First-principles data

Task: estimate the HSE06+D3 result for C7H5P (Pc) (+1% uniaxial strain along [010]) (remark: doubtful: the cell may not be fully relaxed).
Answer: mean transverse strain ε<sub>trans</sub> -0.240 %

Q: What does DFT (PBEsol) give for Rh<sub>4</sub>Co<sub>5</sub>Ni (P-6m2) (+2% [11-20] uniaxial strain)?
A: The mean transverse strain ε<sub>trans</sub> is -0.565 %.

Task: estimate the hybrid DFT (HSE06) result for Sc<sub>3</sub>Ga<sub>2</sub>Al<sub>2</sub>N<sub>7</sub> (R3m) (-1.2% [11-20] uniaxial strain).
Answer: mean transverse strain ε<sub>trans</sub> 0.274 %

Task: estimate the DFT (r2SCAN) result for CaYPd<sub>4</sub>Si<sub>2</sub>P<sub>2</sub> (P4mm) (+3% [110] uniaxial strain).
Answer: mean transverse strain ε<sub>trans</sub> -1.000 %

Q: What does DFT (r2SCAN) give for IrAlO<sub>4</sub> (I4<sub>1</sub>md) (-1% [110] uniaxial strain)?
A: The mean transverse strain ε<sub>trans</sub> is 0.376 %.